Computed values

perovskite TaKO₃ / MACE-MPA-0 (machine-learned potential) / unit cell volume: 65.48 Å³ / number of atoms in the cell: 5 / volume per atom: 13.10 Å³
AlCoMo₂ [F4̄3m, No. 216] / MACE-MPA-0 (machine-learned potential) / cell volume V: 223.1 Å³ / number of formula units Z: 4